Task: estimate the PBEsol result for LaRh₂Zn₃ intermetallic (P6/mmm, hexagonal) (+1% uniaxial strain along [1-100]).
Answer: DOS within ~0.2 eV of EF 0.522 states/eV per atom, total energy per atom referenced to zero strain 0.399 meV/atom and uniaxial stress (tension positive) 0.722 GPa

Q: What does r2SCAN-L give for TaW₂Mo₂ intermetallic (R3̄m, rhombohedral)?
A: The DOS within ~0.2 eV of EF is 0.422 states/eV per atom.

Q: What does LDA give for BMnSi (P2₁/m, monoclinic)?
A: The DOS within ~0.2 eV of EF is 0.201 states/eV per atom.

Task: estimate the WC result for Au₂AgCu intermetallic (P4/mmm, tetragonal).
Answer: DOS within ~0.2 eV of EF 0.287 states/eV per atom and avg. Fermi velocity vF 10.67 10⁵ m/s

Q: What does LDA give for LiHfCu4 (F-43m)?
A: The DOS within ~0.2 eV of EF is 0.571 states/eV per atom.

Task: estimate the MS1 result for VFeCoGa intermetallic (F4̄3m, cubic) (+1.6% uniaxial strain along [001]).
Answer: DOS within ~0.2 eV of EF 0.494 states/eV per atom, avg. Fermi velocity vF 2.008 10⁵ m/s, spin polarization near EF 99.35 %, max. atomic spin moment ms 0.803 Bohr magnetons, total energy per atom referenced to zero strain 0.498 meV/atom and uniaxial stress (tension positive) 0.845 GPa

Task: estimate the PBEsol+SOC result for Co4CdIn3 (P4/mmm).
Answer: DOS within ~0.2 eV of EF 0.643 states/eV per atom

Q: What does r2SCAN+rVV10 give for a (010) slab of V₂FePt₃ intermetallic (Cmmm, orthorhombic) (17.0 Å film) (remark: not the ground state; doubtful)?
A: The DOS within ~0.2 eV of EF is 0.763 states/eV per atom, the spin polarization near EF is 7.24 % and the max. atomic spin moment ms is 3.115 Bohr magnetons.

Q: What does HSEsol give for Nb₂FeMn intermetallic (Fm3̄m, cubic)?
A: The DOS within ~0.2 eV of EF is 0.644 states/eV per atom, the spin polarization near EF is -5.58 % and the max. atomic spin moment ms is 3.480 Bohr magnetons.

Task: estimate the HSE06 result for ScCu2In (Fm-3m) (on the lattice of GdCu2In).
Answer: DOS within ~0.2 eV of EF 0.322 states/eV per atom and avg. Fermi velocity vF 7.255 10⁵ m/s

Task: estimate the PBEsol result for MgYPdAu intermetallic (F4̄3m, cubic).
Answer: DOS within ~0.2 eV of EF 0.565 states/eV per atom, avg. Fermi velocity vF 6.966 10⁵ m/s, Voigt–Reuss–Hill shear modulus 20.85 GPa, E_Hill 58.35 GPa, c11 126.2 GPa and c12 82.28 GPa

Q: What does r2SCAN+SOC give for Nb₃Ga intermetallic (Pmmn, orthorhombic)?
A: The DOS within ~0.2 eV of EF is 0.750 states/eV per atom.

Task: estimate the HISS result for NbNiCuAl (P-6m2).
Answer: DOS within ~0.2 eV of EF 0.286 states/eV per atom

Q: What does OFR2 give for RhPt₂Zn intermetallic (Cmmm, orthorhombic) (-1.5% biaxial strain in the (001) plane)?
A: The DOS within ~0.2 eV of EF is 0.773 states/eV per atom, the avg. Fermi velocity vF is 5.028 10⁵ m/s and the avg. in-plane stress (+ = tension) is -6.759 GPa.

Task: estimate the M11-L result for GaAl₂As₃ (gallium aluminum arsenide) (Immm, orthorhombic).
Answer: DOS within ~0.2 eV of EF 0.503 states/eV per atom

Q: What does PBEsol give for Ge₂Nb₃Sn₂Ti (P3m1, trigonal)?
A: The DOS within ~0.2 eV of EF is 0.488 states/eV per atom, the Voigt–Reuss–Hill shear modulus is 52.67 GPa, the E_Hill is 139.2 GPa, the c11 is 158.7 GPa, the c12 is 105.1 GPa and the c13 is 117.5 GPa.